DFT results

When strontium lanthanum cobalt oxide (SrLa2Co3O9) (P-1, triclinic) is calculated with r²SCAN+U, the cell volume is 341.1 Å³, the number of atoms in the cell is 30 and the volume per atom is 11.37 Å³.